First-principles data

Compound & Symmetry & System & Method & Result \\
\hline
trigonal Mo2Se3S & P3m1, #156 & Mo-site vacancy, Wyckoff position 1b at (1/3, 2/3, 0.49), growth conditions that minimize the defect formation energy & r2SCAN+rVV10 with HSE06 band edges & defect formation energy at mid-gap 3.55 eV \\
trigonal K2LiCoH6 & P-3m1, #164 & - & r²SCAN & G-modulus 13.3 GPa; elastic modulus (E) 32.6 GPa; transverse contraction ratio 0.23; theoretical density 1.97 g/cc; K 19.9 GPa; universal elastic anisotropy (AU) 3.0 \\